DFT results

Calculations on RuCuAl in F-43m with DFT (PBEsol) yield a lowest optical phonon at the zone centre (negative if imaginary) of 221.6 cm⁻¹, a mean linear thermal expansion coefficient at 300 K of 9.573 10⁻⁶/K, a mean Grüneisen parameter at 300 K of 1.789, a heat capacity at constant pressure at 300 K of 69.51 J/(mol K) and an entropy at 298.15 K of 95.55 J/(mol K).